First-principles data

Crystal, Space group, Case, Method, Remark, Result
rhombohedral ordered CdBe₂S₂.₅Se₀.₅, R3m, -, r2SCAN+D3(BJ), -, calculated smallest direct gap 2.307 eV
monoclinic Ba₂HoB₂O₆Cl, P2₁/m, -, r2SCAN shifted to the HSE06 gap, 4f levels left out, onset of direct absorption at 1 per μm 6.38 eV; calculated onset above band gap 0.56 eV; onset of direct absorption at 10 per μm 7.41 eV; direct absorption at 589 nm 0.00 per μm; efficiency of an ideal solar cell 0.5 μm thick by direct absorption 0.0 %
monoclinic ordered AgSbSe₀.₅S₂.₅, Cm, at 3 GPa, r²SCAN, -, volume 23.2 Å³/atom
monoclinic Ir₄Mg₇Ca₃, C2/m, -, r²SCAN, -, wavelength (dip in reflectance) 420 nm; reflectance (dip in reflectance) 55 %
BaGa2TeO6, C2/c, -, r²SCAN, -, electron effective mass 2.60 m_e
Na3Tm2InSe6, C2/m, "Mg on In's site, in the growth that favours it most", r2SCAN+rVV10 with HSE06 band edges, further charges may be stable, formation energy with Fermi level at valence band top (charge +1) 0.69 eV; formation energy with Fermi level at valence band top (charge 0) 0.49 eV; formation energy with Fermi level at valence band top (charge -1) 0.79 eV
ScAlN2, Pmmn, -, GGA-PBEsol, -, volume 9.8 Å³/atom
tetragonal ordered GaP₀.₂As₀.₈, I4̄, -, GGA-PBEsol, doubtful, mean electronic relative permittivity 13.20; long-wavelength refractive index (mean over directions) 3.633